Calculated properties

CuSeCl5 (C2) by r²SCAN+U+rVV10 => total spin moment per formula unit 0.00 μB